r²SCAN with HSE06 band edges run on AgCu₃O₂ (space group R3̄m, no. 166), Cl_O defect, in the growth limit that most favours this defect (remark: further charges may be stable) finished: defect formation enthalpy with the Fermi energy at midgap = 1.65 eV
r²SCAN with HSE06 band edges run on Cu3PSe2S2 (space group Pmn21), Se on S's site, in the growth that favours it most finished: defect formation enthalpy with the Fermi energy at midgap = 0.01 eV
r²SCAN with HSE06 band edges run on Cu₃GaAl₂Se₆ (space group C2, no. 5), Mg_Al defect, Wyckoff site 2b, x = 0, y = 0.75, z = 0.5, growth conditions minimizing the defect formation energy finished: defect formation enthalpy with the Fermi energy at midgap = 0.03 eV
r²SCAN+rVV10 with HSE06 band edges run on Sb₄(P₂Se₆)₃ (space group P2₁/c, no. 14), Cl_Se defect, 4e (0.16, 0.65, 0.11), under optimal growth conditions for forming this defect (remark: further charges may be stable) finished: defect formation enthalpy with the Fermi energy at midgap = 0.58 eV
r²SCAN with HSE06 band edges run on YSc₂N₃ (space group P3̄m1, no. 164), Nᵢ defect, in the growth limit that most favours this defect (remark: further charges may be stable) finished: defect formation enthalpy with the Fermi energy at midgap = 4.42 eV
r²SCAN with HSE06 band edges run on Fr₃Lu(PO₄)₂ (space group P3̄m1, no. 164), F_O defect, defect at 2d (1/3, 2/3, 0.87), optimal synthesis conditions for its formation finished: defect formation enthalpy with the Fermi energy at midgap = 0.51 eV
r²SCAN+rVV10 with HSE06 band edges run on Ba₃Sn₂P₄ (space group P2₁/c, no. 14), O_P defect, 4e (0.07, 0.68, 0.2), under optimal growth conditions for forming this defect (remark: further charges may be stable) finished: defect formation enthalpy with the Fermi energy at midgap = 1.70 eV
r²SCAN+rVV10 with HSE06 band edges run on MgCd₂Te₃ (space group Cc, no. 9), V_Te defect, 4a (0.37, 0.08, 0.12), allowed μ_i giving the lowest defect ΔH_f (remark: further charges may be stable) finished: defect formation enthalpy with the Fermi energy at midgap = 2.04 eV